DFT results

Compound  Space group  Case  Theory  E$_{surf}$ [J/m^2]
MgNiP$_{2}$O$_{7}$ (31-1)  C2  -  r²SCAN+U  0.90
BaMoO3(SeO3)  P21/c  (11-1) surface, ending in O over BaOSe and O  DFT-r2SCAN  0.35
Sr$_{2}$DyOsO$_{6}$ (111)  C2/m  -  DFT-r2SCAN  1.35
RuNiAl (001)  Cmcm  9.4 Å thick film  MACE-MPA-0 (machine-learned potential)  2.07